{"compound": "monoclinic Mn₃TiTc₂O₉", "space_group": "Cc, No. 9", "method": "r2SCAN+U", "net magnetic moment [μB/formula unit]": 0.00}
{"compound": "rock-salt MnO", "method": "r²SCAN", "magnetic moment per formula unit [μB]": 0.00}
{"compound": "orthorhombic Cu₃PS₄", "space_group": "Pmn2₁, No. 31", "method": "r²SCAN", "net magnetic moment [μB per formula unit]": 0.00}
{"compound": "monoclinic Cs₂KAs", "space_group": "P2₁/m, No. 11", "method": "r2SCAN+rVV10", "net moment [μB/formula unit]": 0.00}
{"compound": "monoclinic Hf₂TaMoS₄Se₄", "space_group": "C2/m, No. 12", "method": "r2SCAN+rVV10", "remark": "not the ground state", "total magnetic moment per formula unit [μB]": 2.80}
{"compound": "tetragonal BaPd₄P₂", "space_group": "P4₂/mnm, No. 136", "method": "r²SCAN", "total spin moment [μB/formula unit]": 0.00}
{"compound": "BaGa", "space_group": "R-3m", "method": "vdW-DF-cx", "total magnetic moment [μB per formula unit]": 0.00}
{"compound": "1T-WS₂", "space_group": "P3̄m1, No. 164", "method": "vdW-DF3-opt2", "total spin moment [μB per formula unit]": 0.00}